Computed values

Within DFT-r2SCAN, tetragonal HfTaFe (I4mm, tetragonal) is found to have a unit cell volume of 99.90 Å³ and a number of atoms in the cell of 6. Within DFT-PBE, CaGeO3 perovskite (Pnma, orthorhombic) is found to have a unit cell volume (20 atoms) of 216.5 Å³. primitive-mixed CuAu Cu2ZnSnS4 was studied in optB86b-vdW, where its unit cell volume (8 atoms) equals 160.0 Å³. Within r²SCAN+U, orthorhombic CrVO4 (Cmmm, orthorhombic) is found to have a unit cell volume of 115.9 Å³ and a number of atoms in the cell of 12. Within DFT-PBE, hexagonal Sc10Ge3Si3 (P-62m, hexagonal) is found to have a unit cell volume (16 atoms) of 319.0 Å³. Within HSE06+D3, beryllonite (NaBePO4) is found to have a unit cell volume (84 atoms) of 871.1 Å³. Within DFT-r2SCAN, monoclinic Zr4RhSi4 (C2/m, monoclinic) is found to have a unit cell volume of 308.5 Å³, a number of atoms in the cell of 18 and a volume per atom of 17.14 Å³. cubic Li8S3O (Pm-3m, cubic) was studied in DFT-PBEsol, where its unit cell volume equals 158.0 Å³ and its number of atoms in the cell equals 12. Within PET-MAD-S 1.6+D3(BJ) (machine-learned potential), hexagonal LaAuO2 (P63/mmc, hexagonal) is found to have a unit cell volume of 153.0 Å³ and a number of atoms in the cell of 8. orthorhombic Sr2Ga5Sn (Cmcm, orthorhombic) was studied in DFT-r2SCAN, where its unit cell volume (32 atoms) equals 765.4 Å³. tetragonal InGaN2 (I-42d, tetragonal) was studied in CHGNet 0.3.0 (machine-learned potential), where its unit cell volume equals 219.3 Å³ and its number of atoms in the cell equals 16. rhombohedral Bi2CuFeO6 (R3, rhombohedral) was studied in DFT-r2SCAN, where its unit cell volume (hexagonal axes, 30 atoms) equals 360.3 Å³ and its volume per atom equals 12.01 Å³. orthorhombic Ba2OI2 (Cmmm, orthorhombic) was studied in DFT-PBE, where its unit cell volume equals 365.2 Å³ and its number of formula units Z equals 2. Within r²SCAN+U, Li4FeVTe2O12 (P1) is found to have a unit cell volume (20 atoms) of 196.6 Å³ and a volume per atom of 9.830 Å³. tetragonal Sr2PtCd3Ga4 (P-4m2, tetragonal) was studied in PET-OMat-S (machine-learned potential), where its unit cell volume equals 236.7 Å³, its number of formula units Z equals 1 and its volume per atom equals 23.67 Å³. monoclinic NbSeS4 (C2/c, monoclinic) was studied in r²SCAN+D3(BJ), where its unit cell volume equals 548.1 Å³, its number of atoms in the cell equals 24 and its volume per atom equals 22.84 Å³. orthorhombic HfTi3S4O4 (Cmmm, orthorhombic) was studied in DFT-PBE, where its unit cell volume equals 362.0 Å³, its number of formula units Z equals 2 and its volume per atom equals 15.08 Å³. NbF (C2/m) was studied in r²SCAN+rVV10, where its unit cell volume (120 atoms) equals 2005 Å³. Within rigid-ion Morse (force field), SrCaZr2O6 (P4/mmm) is found to have a unit cell volume of 142.1 Å³ and a number of atoms in the cell of 10. ScTaO4 (Pnc2) was studied in SevenNet-l3i5 (machine-learned potential), where its unit cell volume equals 143.6 Å³ and its number of formula units Z equals 2. Within DFT-PBEsol, hexagonal ZrN (P63/mmc, hexagonal) is found to have a unit cell volume (4 atoms) of 49.04 Å³. Within DFT-r2SCAN, La2ZrO5 (Pmmn) is found to have a unit cell volume (Z = 4) of 517.8 Å³ and a volume per atom of 16.18 Å³. Within DFT-PBEsol, 3R-CaSi2 (R-3m, rhombohedral) is found to have a unit cell volume (hexagonal axes, 9 atoms) of 197.3 Å³ and a volume per atom of 21.92 Å³. Within DFT-PBE, cubic PtS2 (Fd-3m, cubic) is found to have a unit cell volume (48 atoms) of 1031 Å³. monoclinic Ca4ClF7 (Pm, monoclinic) was studied in PET-MAD-S 1.6 (machine-learned potential), where its unit cell volume equals 183.6 Å³, its number of atoms in the cell equals 12 and its volume per atom equals 15.30 Å³. orthorhombic Ba2VAs3 (Pnma, orthorhombic) was studied in DFT-r2SCAN, where its unit cell volume (Z = 4) equals 729.1 Å³. Within DFT-r2SCAN, triclinic Ba2Cu2CrF12 (P-1, triclinic) is found to have a unit cell volume of 223.7 Å³, a number of formula units Z of 1 and a volume per atom of 13.16 Å³. Within r²SCAN0, tetragonal Cs2MgF4 (I4/mmm, tetragonal) is found to have a unit cell volume (Z = 2) of 254.0 Å³ and a volume per atom of 18.14 Å³. Within DFT-r2SCAN, PdCu3Al2 (C2/m) is found to have a unit cell volume of 312.2 Å³, a number of atoms in the cell of 24 and a volume per atom of 13.01 Å³. monoclinic AgV2O5 (P21/c, monoclinic) was studied in r²SCAN+U, where its unit cell volume (32 atoms) equals 395.8 Å³ and its volume per atom equals 12.37 Å³. orthorhombic Sc5C3As (Cmcm, orthorhombic) was studied in DFT-r2SCAN, where its unit cell volume equals 2231 Å³ and its number of formula units Z equals 16. Within DFT-PBEsol, tetragonal V2Cr3 (I4/mmm, tetragonal) is found to have a unit cell volume (Z = 2) of 117.4 Å³ and a volume per atom of 11.74 Å³.